crystal, symmetry, method, remark, magnetic moment [μB/formula unit]
CaFe2Sb2(PO4)6, R-3, r2SCAN+U, -, 0.00
LiSiB, P63mc, r2SCAN, -, 0.00
SrEu, "Cmmm, No. 65", WC, -, 0.00
Rb₂BrCl₅, "R3̄m, No. 166", r2SCAN+rVV10, -, 0.00
Ca₃Si₂P₄, "P2₁/c, No. 14", r2SCAN, -, 0.00
tetragonal U₃Si, -, LDA, -, 0.00
FeV₂O₄, "Fd3̄m, No. 227", r2SCAN+U, -, 0.00
YAgPuS₄, "Imma, No. 74", r2SCAN+rVV10, -, 0.00
CaV₂(PO₄)₂, "C2/c, No. 15", r2SCAN+U, -, 0.00
FeSeO4, Cmcm, PBEsol, not the ground state, 2.09
ZrRhIn₅, "P4/mmm, No. 123", r2SCAN, -, 0.00
BaPd(BO₃)₂, "R3̄, No. 148", r2SCAN+rVV10, -, 0.00